## Cr0.95V0.05 (Im-3m, bcc)
Experimental results
Sommerfeld coefficient: 2.3 mJ/(mol K²)